First-principles data

CsNaTc2O8 (R-3m) by DFT (r2SCAN) => nearest-neighbour Tc–O distance 1.71 Å, nearest-neighbour Na–O distance 2.52 Å, nearest-neighbour Cs–O distance 3.00 Å
ordered In0.625Ga0.375Se0.875S0.125 (P1, no. 1), neutral In self-interstitial, relative to the pure elements, supercell of 32 atoms by r2SCAN+D3(BJ) (remark: doubtful) => E_f 1.50 eV
La2TiPd3Sb4 (P-4m2) by DFT (r2SCAN) => net magnetization 0.087 T, spin polarization at the Fermi level 29 %
HfSn2PtS8 (C2/m) by DFT (r2SCAN) => E_f -0.79 eV per atom